We ran r2SCAN with HSE06 band edges on silicon on the indium site in CuInSiS4 (space group #82) (at the defect's most favorable μ limit) and found that its E_form at the VBM (q = +1) is -0.56 eV and its E_form at the VBM (q = -1) is 4.00 eV. When a tungsten substitutional on molybdenum in 3R-MoSe2 (at the defect's most favorable μ limit) is calculated with r2SCAN+rVV10 with HSE06 band edges (remark: further charges may be stable), the E_form at the VBM (q = 0) is 0.02 eV. When an oxygen substitutional on arsenic in ZnAs2 (space group #96) (8b site (0.0, 0.98, 0.87), under growth conditions most favorable to the defect) is calculated with r2SCAN with HSE06 band edges, the E_form at the VBM (q = +1) is 1.74 eV, the E_form at the VBM (q = 0) is 2.37 eV and the E_form at the VBM (q = -1) is 3.26 eV. When interstitial H in Ga7AlP8 (space group F-43m) (in the growth that favours it most) is calculated with r2SCAN with HSE06 band edges, the E_form at the VBM (q = +1) is 1.06 eV and the E_form at the VBM (q = -1) is 3.48 eV.